At the r2SCAN meta-GGA level, hexagonal La2Pt7Al12 (P-6) shows a colour CIELAB (L*) of 75, a colour CIELAB (a*) of 1, a colour CIELAB (b*) of 3 and a colour CIELAB (C*) of 3. At the r2SCAN meta-GGA level, Rh3Sb2As2 (P21/c) shows a colour CIELAB (L*) of 76, a colour CIELAB (a*) of 2, a colour CIELAB (b*) of 2 and a colour CIELAB (C*) of 3. At the r2SCAN meta-GGA level, tetragonal Ba4Ag2N (I4/mmm) shows a colour CIELAB (L*) of 62, a colour CIELAB (a*) of 12, a colour CIELAB (b*) of -9 and a colour CIELAB (C*) of 15. At the r2SCAN meta-GGA level, cubic PtZnGe (F-43m) shows a colour CIELAB (L*) of 87, a colour CIELAB (a*) of -1, a colour CIELAB (b*) of 37 and a colour CIELAB (C*) of 37. At the r2SCAN meta-GGA level, monoclinic Ru4Rh3Pt2 (C2/m) shows a colour CIELAB (L*) of 91, a colour CIELAB (a*) of 0.00, a colour CIELAB (b*) of 1 and a colour CIELAB (C*) of 2. According to r2SCAN meta-GGA, orthorhombic SrNiIn4 (Cmcm) has a colour CIELAB (L*) of 84, a colour CIELAB (a*) of 1, a colour CIELAB (b*) of 3 and a colour CIELAB (C*) of 3. According to r2SCAN meta-GGA, tetragonal LaYSi (P4/nmm) has a colour CIELAB (L*) of 76, a colour CIELAB (a*) of -4, a colour CIELAB (b*) of 6 and a colour CIELAB (C*) of 7. According to r2SCAN meta-GGA, tetragonal Zr2AgIn (I4/mmm) has a colour CIELAB (L*) of 73, a colour CIELAB (a*) of 2, a colour CIELAB (b*) of -2 and a colour CIELAB (C*) of 3. According to r2SCAN meta-GGA, trigonal NbV3C2P2 (P3m1) has a colour CIELAB (L*) of 77, a colour CIELAB (a*) of 0.00, a colour CIELAB (b*) of 4 and a colour CIELAB (C*) of 4. According to r2SCAN meta-GGA, ScZr2Sn2 (P4/mbm) has a colour CIELAB (L*) of 74, a colour CIELAB (a*) of -1, a colour CIELAB (b*) of 3 and a colour CIELAB (C*) of 3. At the r2SCAN meta-GGA level, orthorhombic Mg3Zn9Ga2 (Immm) shows a colour CIELAB (L*) of 91, a colour CIELAB (a*) of -1, a colour CIELAB (b*) of 0.00 and a colour CIELAB (C*) of 1. According to r2SCAN meta-GGA, MoNiPt (Imm2) has a colour CIELAB (L*) of 83, a colour CIELAB (a*) of 1, a colour CIELAB (b*) of -2 and a colour CIELAB (C*) of 2. According to r2SCAN meta-GGA, tetragonal La2Pt4Ge3Bi (P-4m2) has a colour CIELAB (L*) of 74, a colour CIELAB (a*) of 2, a colour CIELAB (b*) of 6 and a colour CIELAB (C*) of 6. According to r2SCAN meta-GGA, tetragonal V2FePd (P4/mmm) has a colour CIELAB (L*) of 82, a colour CIELAB (a*) of 1, a colour CIELAB (b*) of -1 and a colour CIELAB (C*) of 2. At the r2SCAN meta-GGA level, tetragonal MoPt3 (I4/mmm) shows a colour CIELAB (L*) of 86, a colour CIELAB (a*) of -2, a colour CIELAB (b*) of 1 and a colour CIELAB (C*) of 2. At the r2SCAN meta-GGA level, tetragonal Zr2NiPdAg2In2 (P-4m2) shows a colour CIELAB (L*) of 71, a colour CIELAB (a*) of -1, a colour CIELAB (b*) of -1 and a colour CIELAB (C*) of 1. At the r²SCAN+rVV10 level, monoclinic La6As2Se3S (C2/m) shows a colour CIELAB (L*) of 49, a colour CIELAB (a*) of -12, a colour CIELAB (b*) of -12 and a colour CIELAB (C*) of 17. At the r²SCAN+rVV10 level, rhombohedral Sn8Sb3 (R-3m) shows a colour CIELAB (L*) of 95, a colour CIELAB (a*) of 0.00, a colour CIELAB (b*) of 0.00 and a colour CIELAB (C*) of 1. According to r2SCAN meta-GGA, Mg3Zn2Al (Fd-3m) has a colour CIELAB (L*) of 92, a colour CIELAB (a*) of 1, a colour CIELAB (b*) of -1 and a colour CIELAB (C*) of 1. According to r2SCAN meta-GGA, YSc2P3 (Immm) has a colour CIELAB (L*) of 69, a colour CIELAB (a*) of 1, a colour CIELAB (b*) of 1 and a colour CIELAB (C*) of 1. At the r²SCAN+rVV10 level, La3CSe2 (C2/c) shows a colour CIELAB (L*) of 59, a colour CIELAB (a*) of -1, a colour CIELAB (b*) of 4 and a colour CIELAB (C*) of 4. According to r2SCAN meta-GGA, tetragonal FeNi3 (I4/mmm) has a colour CIELAB (L*) of 86, a colour CIELAB (a*) of -1, a colour CIELAB (b*) of 0.00 and a colour CIELAB (C*) of 1. According to r2SCAN meta-GGA, Zr3Ta2C5 (R-3m) has a colour CIELAB (L*) of 62, a colour CIELAB (a*) of -3, a colour CIELAB (b*) of -9 and a colour CIELAB (C*) of 10. At the r2SCAN meta-GGA level, TiPd3Zn (C2/c) shows a colour CIELAB (L*) of 77, a colour CIELAB (a*) of 3, a colour CIELAB (b*) of -1 and a colour CIELAB (C*) of 3.